Cs2KInI4 (P2/m) by r2SCAN+rVV10 => b-axis electron effective mass 0.34 mₑ, conduction-band effective mass 15° off the bc-plane normal 0.67 mₑ, effective electron mass at 15° to the c direction 2.2 mₑ
Sr2LiB5O10 (P21/m) by r²SCAN => m_e* along [10−1] 0.54 mₑ, b-axis electron effective mass 0.70 mₑ, m_e* at 22° from [101] 0.76 mₑ
URbBS4 (P21/m) by r²SCAN => electron effective mass along a 2.4 mₑ, b-axis electron effective mass 3.8 mₑ
Ba4BiSbO8 (Cmmm) by r²SCAN => electron effective mass along a 0.33 mₑ, electron effective mass m_e* along the c direction 0.61 mₑ, b-axis electron effective mass 1.1 mₑ